{"formula": "RbHgCl2F", "sg": "#11", "xc": "r2SCAN+rVV10", "calculated direct gap Eg^dir [eV]": 2.86, "calculated band gap with SOC [eV]": 2.84}
{"formula": "Y3CuSnS7", "sg": "#173", "xc": "r2SCAN", "one-dimensional r.m.s. amplitude of vibration of yttrium atoms at 0 K [Å]": 0.043, "one-dimensional r.m.s. amplitude of vibration of copper atoms at 0 K [Å]": 0.053, "one-dimensional r.m.s. amplitude of vibration of tin atoms at 0 K [Å]": 0.038, "one-dimensional r.m.s. amplitude of vibration of sulfur atoms at 0 K [Å]": 0.052}